Crystal  Symmetry  System  Functional  Remark  Result
VIr<sub>2</sub>Zn  P4/mmm  +2% biaxial strain in the (001) plane, other dimensions held  PET-OMat-S (machine-learned potential)  -  lowest optical phonon at the zone centre (negative if imaginary) 70.87 cm⁻¹
half-Heusler NbRuSb  F-43m  -  DFT-r2SCAN  signs depend on the cell's orientation  piezoelectric strain coefficient (d14) -20.5 pC/N
Cs<sub>2</sub>SrTa<sub>6</sub>Cl<sub>18</sub>  R-3  -  r²SCAN+rVV10  -  energy above hull 0.0 meV/atom; cohesive energy 4.74 eV/atom; density 5.13 g/cm³; formation energy with spin-orbit coupling -1.881 eV/atom
Sc<sub>2</sub>InP  R-3m  -  DFT-r2SCAN  -  volume 22 Å³ per atom
amorphous Si84Ca9B7 oxide  -  -  r²SCAN+rVV10  a learned potential made the glass  density 2.329 g/cm³; Young's modulus 61.956 GPa; mean coordination of the cations 4.087; mean bond length 1.702 Å; formation energy -2.976 eV/atom
VPbCsO4  P21/m  -  DFT-r2SCAN  -  electron effective mass 4.40 electron masses
Zr<sub>3</sub>Co<sub>2</sub>Cu  P4/mmm  -  MACE-MPA-0 (machine-learned potential)  -  elastic constant C44 23.11 GPa; Poisson's ratio (Hill average) 0.394; longitudinal speed of sound in a polycrystal 4.545 km/s; transverse speed of sound in a polycrystal 1.902 km/s; elastic Debye temperature 250.6 K
Sc4Pt5Ag  P4/mmm  -  DFT-r2SCAN  metallic, and in good metals electrons carry most of the heat  bulk over shear modulus 2.84; longitudinal sound speed 4.33 km/s; transverse sound speed 2.12 km/s; mean sound speed 2.38 km/s; Debye temperature 274 K; minimum lattice thermal conductivity 0.71 W/(m K)
Sc5In2Sb  I4/mcm  -  DFT-r2SCAN  -  states at the Fermi level per eV per atom of its element (Sc 3d) 0.99; states at the Fermi level per eV per atom of its element (In 5s) 0.011; states at the Fermi level per eV per atom of its element (In 5p) 0.18; states at the Fermi level per eV per atom of its element (Sb 5s) 0.004; states at the Fermi level per eV per atom of its element (Sb 5p) 0.054
SrRu<sub>2</sub>Ga<sub>5</sub>  Immm  -  DFT-r2SCAN  -  electrons per atom (filled shells, Ru 4d) 7.6; band centre from the Fermi level (filled shells, Ru 4d) -2.18 eV; electrons per atom (filled shells, Ga 4s) 1.1; band centre from the Fermi level (filled shells, Ga 4s) -6.40 eV; electrons per atom (filled shells, Ga 4p) 2.0; band centre from the Fermi level (filled shells, Ga 4p) -3.27 eV
Ir5Pt3  I-4m2  -  MACE-MPA-0 (machine-learned potential)  -  formation energy 0.1 eV per atom
Fe<sub>2</sub>NbSn  Fm-3m  -  DFT-PBEsol  -  largest atomic moment 1.21 μB; magnetisation 0.00 T; size of the spin polarisation at Fermi level 0.00 %; lead of parallel spins over the best other order -48 meV per magnetic atom